Calculated properties

CaPd(CO$_{3}$)$_{2}$ (R$\bar{3}$), 300 K / r²SCAN / phononic part of the thermal conductivity 5.6 W/(m K) / monoisotopic lattice thermal conductivity 5.6 W/(m K) / lattice thermal conductivity at a grain size of 100 nm 4.0 W/(m K) / lattice contribution to the thermal diffusivity 2.4 mm²/s / heat capacity at constant volume (C$_{v}$) 2.31 MJ/(m³ K) / heat-capacity-weighted anharmonic phonon linewidth as a percentage of frequency 1.9
MgZnTi$_{2}$O$_{6}$ (R3), 300 K / r²SCAN / lattice thermal conductivity (κ$_{l}$) along [100] 6.7 W/(m K) / b-axis lattice thermal conductivity 6.7 W/(m K) / lattice thermal conductivity along the c axis 6.0 W/(m K)
CrVO4-type vanadium(III) phosphate (Cmcm), 600 K / r2SCAN+U / lattice thermal conductivity (κ$_{l}$) along [100] 12 W/(m K) / b-axis lattice thermal conductivity 9.1 W/(m K) / lattice thermal conductivity along the c axis 8.5 W/(m K)
CaSnTeO6 (P312), at 600 K / r²SCAN / lattice thermal conductivity (κ$_{l}$) along [100] 5.9 W/(m K) / b-axis lattice thermal conductivity 5.9 W/(m K) / lattice thermal conductivity along the c axis 2.6 W/(m K)
CsHoZnSe$_{3}$ (Cmcm), 300 K / r2SCAN+rVV10 / phononic part of the thermal conductivity 1.6 W/(m K) / monoisotopic lattice thermal conductivity 1.6 W/(m K) / lattice thermal conductivity at a grain size of 100 nm 1.3 W/(m K) / lattice contribution to the thermal diffusivity 1.2 mm²/s / heat capacity at constant volume (C$_{v}$) 1.37 MJ/(m³ K) / heat-capacity-weighted anharmonic phonon linewidth as a percentage of frequency 1.8
CuMn2(PO4)3 (P-1), at 300 K / r2SCAN+U / phononic part of the thermal conductivity 1.6 W/(m K) / monoisotopic lattice thermal conductivity 1.6 W/(m K) / lattice thermal conductivity at a grain size of 100 nm 1.6 W/(m K) / lattice contribution to the thermal diffusivity 0.69 mm²/s / heat capacity at constant volume (C$_{v}$) 2.35 MJ/(m³ K) / heat-capacity-weighted anharmonic phonon linewidth as a percentage of frequency 4.4
GaSbO3 (R-3), at 300 K / r2SCAN+rVV10 / phononic part of the thermal conductivity 21 W/(m K) / monoisotopic lattice thermal conductivity 22 W/(m K) / lattice thermal conductivity at a grain size of 100 nm 7.9 W/(m K) / lattice contribution to the thermal diffusivity 9.9 mm²/s / heat capacity at constant volume (C$_{v}$) 2.17 MJ/(m³ K) / heat-capacity-weighted anharmonic phonon linewidth as a percentage of frequency 1.3
chromium silicon telluride (R$\bar{3}$), 600 K / r2SCAN+rVV10 / phononic part of the thermal conductivity 5.2 W/(m K) / monoisotopic lattice thermal conductivity 5.3 W/(m K) / lattice thermal conductivity at a grain size of 100 nm 3.4 W/(m K) / lattice contribution to the thermal diffusivity 3.6 mm²/s / heat capacity at constant volume (C$_{v}$) 1.45 MJ/(m³ K) / heat-capacity-weighted anharmonic phonon linewidth as a percentage of frequency 2.8
CdCl2-type nickel(II) chloride, 300 K / r2SCAN+U+rVV10 / lattice thermal conductivity (κ$_{l}$) along [100] 15 W/(m K) / b-axis lattice thermal conductivity 15 W/(m K) / lattice thermal conductivity along the c axis 1.5 W/(m K)
Ti2Ag (I4/mmm), at 600 K / r²SCAN (remark: metallic, and in good metals electrons carry most of the heat; by r2SCAN, their part is 33 W/(m K) at 300 K; the lattice part leaves out scattering by electrons, so may be too high) / phononic part of the thermal conductivity 4.5 W/(m K) / monoisotopic lattice thermal conductivity 4.6 W/(m K) / lattice thermal conductivity at a grain size of 100 nm 3.8 W/(m K) / lattice contribution to the thermal diffusivity 1.9 mm²/s / heat capacity at constant volume (C$_{v}$) 2.38 MJ/(m³ K) / heat-capacity-weighted anharmonic phonon linewidth as a percentage of frequency 3.0
HgBeTe2 (mercury beryllium telluride) (Pna21, no. 33), for T = 300 K / r2SCAN+rVV10 / lattice thermal conductivity (κ$_{l}$) along [100] 1.3 W/(m K) / b-axis lattice thermal conductivity 1.5 W/(m K) / lattice thermal conductivity along the c axis 1.6 W/(m K)
ThSnI$_{6}$ (P$\bar{3}$1c), 300 K / r2SCAN+rVV10 / lattice thermal conductivity (κ$_{l}$) along [100] 0.35 W/(m K) / b-axis lattice thermal conductivity 0.35 W/(m K) / lattice thermal conductivity along the c axis 0.49 W/(m K)
SrCaCo(PO$_{4}$)$_{2}$ (P$\bar{1}$), 300 K / r2SCAN+U / phononic part of the thermal conductivity 2.0 W/(m K) / monoisotopic lattice thermal conductivity 2.0 W/(m K) / lattice thermal conductivity at a grain size of 100 nm 1.7 W/(m K) / lattice contribution to the thermal diffusivity 0.88 mm²/s / heat capacity at constant volume (C$_{v}$) 2.27 MJ/(m³ K) / heat-capacity-weighted anharmonic phonon linewidth as a percentage of frequency 3.0
CdZn$_{3}$S$_{4}$ (P$\bar{4}$3m), 600 K / r²SCAN / phononic part of the thermal conductivity 6.2 W/(m K) / monoisotopic lattice thermal conductivity 6.3 W/(m K) / lattice thermal conductivity at a grain size of 100 nm 3.2 W/(m K) / lattice contribution to the thermal diffusivity 3.2 mm²/s / heat capacity at constant volume (C$_{v}$) 1.93 MJ/(m³ K) / heat-capacity-weighted anharmonic phonon linewidth as a percentage of frequency 3.4
europium fluorochloride (P4/nmm), 600 K / r²SCAN / phononic part of the thermal conductivity 1.5 W/(m K) / monoisotopic lattice thermal conductivity 1.5 W/(m K) / lattice thermal conductivity at a grain size of 100 nm 1.2 W/(m K) / lattice contribution to the thermal diffusivity 0.70 mm²/s / heat capacity at constant volume (C$_{v}$) 2.10 MJ/(m³ K) / heat-capacity-weighted anharmonic phonon linewidth as a percentage of frequency 6.0
magnesium germanium phosphide (P$\bar{4}$m2), 300 K / r²SCAN / phononic part of the thermal conductivity 31 W/(m K) / monoisotopic lattice thermal conductivity 33 W/(m K) / lattice thermal conductivity at a grain size of 100 nm 14 W/(m K) / lattice contribution to the thermal diffusivity 19 mm²/s / heat capacity at constant volume (C$_{v}$) 1.64 MJ/(m³ K) / heat-capacity-weighted anharmonic phonon linewidth as a percentage of frequency 0.67
BiSc(BO3)2 (R-3), at 600 K / r²SCAN / lattice thermal conductivity (κ$_{l}$) along [100] 2.9 W/(m K) / b-axis lattice thermal conductivity 2.9 W/(m K) / lattice thermal conductivity along the c axis 2.1 W/(m K)
Sr$_{2}$Sn$_{3}$O$_{8}$ (C2/m), 300 K / r²SCAN / lattice thermal conductivity (κ$_{l}$) along [100] 7.5 W/(m K) / b-axis lattice thermal conductivity 9.9 W/(m K) / lattice thermal conductivity along the c axis 11 W/(m K)
Na$_{2}$SrP$_{4}$O$_{12}$ (P4/nbm), 600 K / r²SCAN / phononic part of the thermal conductivity 1.3 W/(m K) / monoisotopic lattice thermal conductivity 1.3 W/(m K) / lattice thermal conductivity at a grain size of 100 nm 1.2 W/(m K) / lattice contribution to the thermal diffusivity 0.46 mm²/s / heat capacity at constant volume (C$_{v}$) 2.79 MJ/(m³ K) / heat-capacity-weighted anharmonic phonon linewidth as a percentage of frequency 7.0
2H-molybdenum disulphide (P6$_{3}$/mmc), 600 K / r2SCAN+rVV10 / lattice thermal conductivity (κ$_{l}$) along [100] 49 W/(m K) / b-axis lattice thermal conductivity 49 W/(m K) / lattice thermal conductivity along the c axis 2.1 W/(m K)
MgAl2Te4 (I-42m), at 600 K / r2SCAN+rVV10 / phononic part of the thermal conductivity 3.5 W/(m K) / monoisotopic lattice thermal conductivity 3.5 W/(m K) / lattice thermal conductivity at a grain size of 100 nm 2.5 W/(m K) / lattice contribution to the thermal diffusivity 2.7 mm²/s / heat capacity at constant volume (C$_{v}$) 1.27 MJ/(m³ K) / heat-capacity-weighted anharmonic phonon linewidth as a percentage of frequency 1.7
InGeS$_{3}$ (P$\bar{3}$1m), 600 K / r2SCAN+rVV10 / lattice thermal conductivity (κ$_{l}$) along [100] 3.4 W/(m K) / b-axis lattice thermal conductivity 3.4 W/(m K) / lattice thermal conductivity along the c axis 0.92 W/(m K)
MgMnGa4Se8 (C2), at 300 K / r2SCAN+rVV10 / lattice thermal conductivity (κ$_{l}$) along [100] 5.2 W/(m K) / b-axis lattice thermal conductivity 7.7 W/(m K) / lattice thermal conductivity along the c axis 4.9 W/(m K)
Co2FeO4 (Imma), at 600 K / r2SCAN+U / lattice thermal conductivity (κ$_{l}$) along [100] 14 W/(m K) / b-axis lattice thermal conductivity 13 W/(m K) / lattice thermal conductivity along the c axis 13 W/(m K)